Computed values

Hf2MoO6 (space group P-1) was studied in r²SCAN+U, where its avg. spin mag. moment per Mo (own + induced) equals 2 Bohr magnetons.
Within r²SCAN+U+rVV10, CrTa2F12 (space group P-1) is found to have an avg. spin mag. moment per Cr (own + induced) of 4 Bohr magnetons.
Within r²SCAN+U, hexagonal CsNiF3 (space group P6_3/mmc) is found to have an avg. spin mag. moment per Ni (own + induced) of 2 Bohr magnetons.
Ca5AgO6 (space group C2/m) was studied in r2SCAN, where its avg. spin mag. moment per Ag (own + induced) equals 1 Bohr magnetons.